crystal	space group	case	functional	Li solution enthalpy [eV]	heat of solution of lithium at its solubility limit [eV]	volume change per Li solute atom [Å³]
V5SiC2	I4/mcm, tetragonal	dilute Li solute	PBEsol	1.55	1.55	-1.5